Calculated properties

Compound, Symmetry, System, Theory, "S (300 K, doping 1e+18 cm⁻³) [μV K⁻¹]", "S (300 K, doping 1e+19 cm⁻³) [μV K⁻¹]", "S (300 K, doping 1e+20 cm⁻³) [μV K⁻¹]", "S (300 K, doping 1e+21 cm⁻³) [μV K⁻¹]"
BaLaCuSeS2, Cmcm, holes, r2SCAN + spin-orbit coupling, 542, 348, 182, 84
ordered Ba₀.₅Sr₀.₅S, "R-3m, rhombohedral", n-type carriers, r2SCAN + spin-orbit coupling, -501, -306, -129, -32